DFT results

Crystal  Space group  Theory  CIELAB lightness L*  Color coordinate a*  b* (CIELAB color)  Chroma C*
InLaMg₂Sn  Cmcm, No. 63  r2SCAN  83  0.00  3  3